Computed values

At the r2SCAN meta-GGA level, DyMnSn2 (space group Pbam) shows a Mn-site m_spin magnitude (incl. SOC, excl. 4f moments) of 3.92 Bohr magnetons and a net spin magnetic moment with spin-orbit coupling, excluding 4f moments of 3.75 μB per formula unit.

At the r2SCAN+rVV10 level, amorphous silicon magnesium oxynitride (Si₀.₈Mg₀.₂O₁.₄N₀.₂₆₇) (remark: a learned potential made the glass) shows an average BEC of Mg of 2.03 e, an average BEC of N of -2.02 e, an average BEC of O of -1.72 e and an average BEC of Si of 3.15 e.

At the PBEsol against the same mixture relaxed again level, DyFe₃Co₂ (space group P6/mmm, no. 191) (compare: mixture) shows a PBEsol decomposition energy ΔE_decomp (compound minus competing-phase mixture) of -46 meV/atom.

According to r2SCAN+rVV10, TiIr₃(100) [Pm-3m]/SrTiO₃(100) [Pm-3m] (remark: this method failed a lab check: work of separation) has a work of separation per unit area of 3.41 J/m².

According to HSE06 hybrid DFT, Fe3Sb(PO4)4 (space group Pm) has a maximum absolute local magnetic moment on Fe (atomic-sphere integration) of 4.02 Bohr magnetons, a maximum absolute local magnetic moment on Sb (atomic-sphere integration) of 0.16 Bohr magnetons and a maximum absolute local magnetic moment on O (atomic-sphere integration) of 0.12 Bohr magnetons.

At the r2SCAN+rVV10 level, Cs₂AgNbS₄ (space group Fddd, no. 70) shows a distance to the convex hull of 12 meV/atom, an atomization energy per atom of 4.20 eV/atom and a mass per unit volume of 3.95 g/cm3.

According to r2SCAN meta-GGA, Ba₅Mg (space group C2/m, no. 12) has an average volume per atom of 58.9 Å³ per atom.

At the HSE06 hybrid DFT level, AgScSe₂ (space group P2₁2₁2₁, no. 19) shows a calculated minimum direct energy gap of 1.67 eV and a calculated Eg (with SOC) of 1.67 eV.

At the r2SCAN with HSE06 band edges level, a magnesium dopant on an yttrium site in Y₃CuSiS₇ (space group P6₃, no. 173) (at the allowed chemical potentials that minimize its formation energy) (remark: further charges may be stable) shows a defect formation energy of the +1 charge state for EF at the valence band edge of 1.63 eV, a defect formation energy of the 0 charge state for EF at the valence band edge of 1.50 eV and a defect formation energy of the -1 charge state for EF at the valence band edge of 2.08 eV.

At the r2SCAN meta-GGA level, SrScMgPt₂ (space group I-4m2, no. 119) shows a C11 of 111 GPa, a C12 of 58.7 GPa, a C13 of 67.1 GPa, a C33 of 139 GPa, a C44 of 26.5 GPa and a C66 of 45.7 GPa.

At the DFT (PBEsol) level, HfZrMoTiO₈ (space group P222, no. 16) shows an average volume per atom of 10.5 Å³ per atom.

According to r2SCAN meta-GGA, Ti2TaZrN4 (space group I4/mmm) (on the lattice of Ti2TaNbN4) has an electronic density of states near the Fermi level (within about 0.2 eV) of 0.403 states/eV per atom.

According to r2SCAN meta-GGA, Sr₂Pd₆As (space group C2/m, no. 12) (remark: metallic, and in good metals electrons carry most of the heat) has a Pugh ratio (K/G) of 3.40, a longitudinal speed of sound of 4.05 km/s, a transverse wave speed cT of 1.86 km/s, a vm of 2.10 km/s, a Debye temperature of 234 K and a theoretical minimum κL of 0.61 W/(m·K).

At the r2SCAN meta-GGA level, Y₄CrOS₆ (space group Pmn2₁, no. 31) shows an average Bader charge of Y of 2.07 e, an average Bader charge of Cr of 1.18 e, an average Bader charge of O of -1.45 e and an average Bader charge of S of -1.33 e.

According to r2SCAN meta-GGA, Co₂FeAl (space group P4/mmm, no. 123) has a density of electronic states at εF of 0.22 per eV per atom.

According to r2SCAN+rVV10, the (100) face of foordite (tin niobate) (against: water) has a depth of the valence band maximum below the vacuum level in semilocal DFT of 5.26 eV and a surface semi-local DFT electron affinity (EA) of 3.38 eV.